copper(100) grown on CsHgF3(100) | r²SCAN+rVV10 | smallest cross-interface atomic separation 2.01 Å | interface dipole potential step ΔV 0.154 eV
titanium ditelluride (0001) grown on InGaSb2(100) [zincblende (110)] | r²SCAN+rVV10 | smallest cross-interface atomic separation 3.37 Å | interface dipole potential step ΔV 0.32 eV
vanadium aluminum carbide (0001) grown on molybdenum diselenide (0001) | r²SCAN+rVV10 | smallest cross-interface atomic separation 2.41 Å | interface dipole potential step ΔV 0.370 eV
hexagonal lanthanum(0001) grown on tin monoxide (001) | r²SCAN+rVV10 | smallest cross-interface atomic separation 3.19 Å | interface dipole potential step ΔV -0.58 eV
MnGa(001) grown on magnesium aluminate (110), coincidence cell 2 | r²SCAN+rVV10 | smallest cross-interface atomic separation 2.06 Å
NdMg2(100) grown on boron phosphide (100), coincidence cell 4 | r²SCAN+rVV10 | smallest cross-interface atomic separation 2.31 Å | interface dipole potential step ΔV -2.02 eV
gallium(100) grown on BaMg2Bi2(10-11) | r²SCAN+rVV10 | smallest cross-interface atomic separation 2.68 Å
P3221 SiO2(10-10) on Ibam SiS2(100) | r²SCAN+rVV10 | smallest cross-interface atomic separation 1.64 Å
bismuth(0001) grown on AlInN2(100) [wurtzite (11-20)] | r²SCAN+rVV10 | smallest cross-interface atomic separation 2.27 Å | interface dipole potential step ΔV 0.17 eV
indium oxide (100) grown on GeAsSe(001) | r²SCAN+rVV10 | smallest cross-interface atomic separation 1.80 Å
YZn(110) grown on KLaTe2(10-14) | r²SCAN+rVV10 | smallest cross-interface atomic separation 3.06 Å | interface dipole potential step ΔV 0.527 eV
chromium aluminum carbide (0001) grown on polar orthorhombic zirconia(210) | r²SCAN+rVV10 | smallest cross-interface atomic separation 2.01 Å | interface dipole potential step ΔV 1.26 eV
vanadium diboride (10-11) grown on lead telluride (111) | r²SCAN+rVV10 | smallest cross-interface atomic separation 2.79 Å
Ru2Si(001) grown on tin dioxide (110) | r²SCAN+rVV10 | smallest cross-interface atomic separation 1.74 Å | interface dipole potential step ΔV -1.43 eV
strontium dialuminate (001) grown on boron phosphate (100) | r²SCAN+rVV10 | smallest cross-interface atomic separation 1.41 Å | interface dipole potential step ΔV -2.20 eV
titanium aluminum carbide 312 (0001) grown on rhombohedral lanthanum aluminate (0001) | r²SCAN+rVV10 | smallest cross-interface atomic separation 1.96 Å | interface dipole potential step ΔV 2.04 eV
niobium phosphide (001) grown on palladium monosilicide (101) | r²SCAN+rVV10 | smallest cross-interface atomic separation 2.45 Å
copper diselenide (010) grown on boron phosphide (110) | r²SCAN+rVV10 | smallest cross-interface atomic separation 2.04 Å | interface dipole potential step ΔV 0.0630 eV
platinum(110) grown on copper tantalum telluride (110) | r²SCAN+rVV10 | smallest cross-interface atomic separation 2.48 Å | interface dipole potential step ΔV 0.313 eV
tantalum disilicide (0001) grown on niobium arsenide (001) | r²SCAN+rVV10 | smallest cross-interface atomic separation 2.58 Å
V2GaC(0001) grown on cubic zinc sulfide (111)A | r²SCAN+rVV10 | smallest cross-interface atomic separation 2.26 Å
monoclinic molybdenum dioxide (010) grown on CaMg2Bi2(0001) | r²SCAN+rVV10 | smallest cross-interface atomic separation 1.97 Å
vanadium aluminum carbide (0001) grown on rhombohedral germanium telluride (11-20) | r²SCAN+rVV10 | smallest cross-interface atomic separation 2.40 Å | interface dipole potential step ΔV 0.50 eV
Pbcn W2C(101) on R-3m TlBiS2(0001) | r²SCAN+rVV10 | smallest cross-interface atomic separation 2.35 Å
tantalum nitride (11-20) [P-62m] grown on Cu2CdGeTe4(001) | r²SCAN+rVV10 | smallest cross-interface atomic separation 1.92 Å
niobium(110) grown on ScAlN2(010) [wurtzite (10-10)], coincidence cell 4 | r²SCAN+rVV10 | smallest cross-interface atomic separation 2.12 Å | interface dipole potential step ΔV 2.79 eV
yttrium dodecaboride (111) grown on SrAgP(10-10) | r²SCAN+rVV10 | smallest cross-interface atomic separation 2.23 Å
copper indium telluride (001) grown on zinc tin antimonide (100), coincidence cell 2 | r²SCAN+rVV10 | min. cross-interface atomic distance 2.52 Å
Sb2TeSe2(0001) grown on cubic carbon(110) | r²SCAN+rVV10 | smallest cross-interface atomic separation 2.22 Å
sodium(110) grown on CaMg2Bi2(0001) | r²SCAN+rVV10 | smallest cross-interface atomic separation 3.17 Å | interface dipole potential step ΔV 0.00894 eV
bismuth germanate (100) grown on boron phosphide (100) | r²SCAN+rVV10 | smallest cross-interface atomic separation 1.33 Å
CuAl(001) grown on GST(0001) | r²SCAN+rVV10 | smallest cross-interface atomic separation 2.54 Å | interface dipole potential step ΔV 0.00193 eV